According to r2SCAN meta-GGA, Rb2TaNbO6 [R3m] has a density of 6.66 g/cc, a decomposition energy (negative if stable) of 28 meV/atom and an atomisation energy per atom of 6.06 eV/atom. According to rev-vdW-DF2, C4H2S4 [P1] has a density of 1.94 g/cc and a decomposition energy (negative if stable) of 265 meV/atom. According to r2SCAN meta-GGA, NiBeB [Pnma] (no spin) has a density of 5.67 g/cc, an atomisation energy per atom of 4.92 eV/atom and a N(E_F) of 0.334 per eV per atom. According to r2SCAN meta-GGA, IrVO4 [P21212] has a density of 8.63 g/cc, a decomposition energy (negative if stable) of 59 meV/atom and an atomisation energy per atom of 5.60 eV/atom. According to r2SCAN meta-GGA, RbNa2ScF6 [P31c] has a density of 3.20 g/cc and an atomisation energy per atom of 4.71 eV/atom. According to r2SCAN+rVV10, CaRh2Si2 [I4/mmm] has a density of 6.10 g/cc, a decomposition energy (negative if stable) of -115 meV/atom, an atomisation energy per atom of 5.74 eV/atom and a N(E_F) of 0.28 per eV per atom. At the DFT (PBE) level, Ni2SiAs [P21/m] shows a density of 6.80 g/cc, a decomposition energy (negative if stable) of 74 meV/atom, an atomisation energy per atom of 4.61 eV/atom and a N(E_F) of 0.46 per eV per atom. According to r2SCAN meta-GGA, CaGe2 [P-3m1] has a density of 4.34 g/cc, a decomposition energy (negative if stable) of -54 meV/atom, an atomisation energy per atom of 3.84 eV/atom and a N(E_F) of 0.13 per eV per atom. At the DFT (PBEsol) level, U3NbSb5 [P63/mcm] shows a density of 11.17 g/cc and a N(E_F) of 2.35 per eV per atom. At the DFT (PBE) level, Cs3TaTe4 [I-43m] shows a density of 4.46 g/cc and an atomisation energy per atom of 3.32 eV/atom. Measurements on PbSe (Fm-3m) find a density of 8.1 g/cm³ (clausthalite, 288 K) and a cohesive energy of 523 kJ/mol, or 2.71 eV per atom (heats of formation). According to r2SCAN+rVV10, rock-salt PbSe [Fm-3m] has a density of 8.20 g/cc, a decomposition energy (negative if stable) of -356 meV/atom and an atomisation energy per atom of 3.57 eV/atom. At the r2SCAN+rVV10 level, RaAu2SnTe4 [I222] shows a density of 7.33 g/cc, a decomposition energy (negative if stable) of 25 meV/atom and an atomisation energy per atom of 3.44 eV/atom. According to r2SCAN meta-GGA, ZrAuCd [P-62m] (nonmagnetic calculation) has a density of 11.07 g/cc, an atomisation energy per atom of 3.81 eV/atom and a N(E_F) of 0.68 per eV per atom. According to r2SCAN meta-GGA, Li2ClF [P4/mmm] has a density of 2.21 g/cc and an atomisation energy per atom of 3.76 eV/atom. At the r2SCAN meta-GGA level, CaCoSi2 [Cmcm] shows a density of 3.88 g/cc, a decomposition energy (negative if stable) of 69 meV/atom, an atomisation energy per atom of 4.51 eV/atom and a N(E_F) of 0.53 per eV per atom. At the r2SCAN meta-GGA level, ScCo2C2 [I4/mmm] shows a density of 6.81 g/cc, a decomposition energy (negative if stable) of 199 meV/atom, an atomisation energy per atom of 5.83 eV/atom and a N(E_F) of 0.53 per eV per atom. According to r2SCAN meta-GGA, M-type GdTaO4 [C2/c] has a density of 8.81 g/cc, a decomposition energy (negative if stable) of -58 meV/atom and an atomisation energy per atom of 7.40 eV/atom. Experiment gives RuSe2 (pyrite, Pa-3) a density of 8.25 g/cm³. At the DFT (PBEsol) level, RuSe2 [Pnnm] shows a density of 7.977 g/cc, an average nearest-neighbor distance ⟨d_NN⟩ of 2.440 Å, a lattice constant a of 4.846 Å, a unit cell dimension b of 5.939 Å, a unit-cell edge length c of 3.747 Å and an average distance from the Ru site to its 6 nearest neighbors of 2.451 Å. According to r2SCAN meta-GGA, BaBNF2 [P321] has a density of 4.20 g/cc and an atomisation energy per atom of 5.98 eV/atom. At the r2SCAN meta-GGA level, MgCdIn [Imm2] shows a density of 6.14 g/cc, an atomisation energy per atom of 1.79 eV/atom and a N(E_F) of 0.34 per eV per atom. When SnO2 (P42/mnm) is measured, the cohesive energy is 1381.1 kJ/mol (standard enthalpy of atomisation at 298 K). When SnO2 (tetragonal, P42/mnm) is measured, the density is 6.85 g/cm³ (298 K). According to r2SCAN+rVV10, SnO2 [Pnma] has a density of 6.51 g/cc, a decomposition energy (negative if stable) of 110 meV/atom and an atomisation energy per atom of 4.90 eV/atom. Experimentally, MnO(OH) (manganite, P21/c) has a density of 4.3 g/cm³ (specific gravity). According to r2SCAN+U+rVV10, MnO(OH) [Cm] has a density of 3.98 g/cc and a decomposition energy (negative if stable) of 39 meV/atom. At the optB86b-vdW level, NaHoO2 [R-3m] shows a density of 6.69 g/cc and a decomposition energy (negative if stable) of 5 meV/atom. At the r2SCAN+rVV10 level, Tl2BaSnTe4 [I-42m] shows a density of 6.95 g/cc and an atomisation energy per atom of 3.32 eV/atom. According to DFT (PBE), K3VO4 [I-42m] (nonmagnetic calculation) has a density of 2.49 g/cc and an atomisation energy per atom of 4.70 eV/atom. At the r2SCAN+D4 level, Bi3CdO5I [P-1] shows a density of 8.15 g/cc. Experiment gives unstrained Li (ccp, Fm-3m) a density of 0.5445 g/cm³ (78 K). According to DFT (PBEsol), Li [Fm-3m] ((110) biaxial strain, ε = +3.6%) has a density of 0.545 g/cc, an average nearest-neighbor distance ⟨d_NN⟩ of 2.978 Å, a shortest bond length from Li to its first coordination sphere of 2.978 Å, a longest Li bond length in the first coordination shell of 3.169 Å and a (110) out-of-plane strain of -2.649 %. At the DFT (PBE) level, TaNb4Si2B [Ima2] (nonmagnetic calculation) shows a density of 8.45 g/cc, an atomisation energy per atom of 7.11 eV/atom and a N(E_F) of 0.23 per eV per atom. At the r2SCAN+rVV10 level, CmBO3 [P21/m] shows a density of 8.53 g/cc, a decomposition energy (negative if stable) of 27 meV/atom and an atomisation energy per atom of 7.00 eV/atom. According to DFT (PBE), ZrTaSi [P4/nmm] has a density of 9.09 g/cc, a decomposition energy (negative if stable) of -15 meV/atom, an atomisation energy per atom of 7.01 eV/atom and a N(E_F) of 0.43 per eV per atom. According to r2SCAN meta-GGA, Tl5Fe3O7 [P1] has a density of 7.23 g/cc and an atomisation energy per atom of 4.10 eV/atom. According to r2SCAN meta-GGA, LaRh2Ga3 [P6/mmm] has a density of 8.57 g/cc, an atomisation energy per atom of 4.65 eV/atom and a N(E_F) of 0.82 per eV per atom.